First-principles data

crystal  space group  system  functional  remark  binding energy of one added O atom [eV]  volume that one added O atom takes up [Å³]  change of the cell's net moment with one O atom added [μB]  size of the change of volume on adding one O atom [Å³]
DyMn₂O₅  Pbam  interstitial oxygen  r²SCAN+U  4f moments left out  -0.87  3.4  2  3.39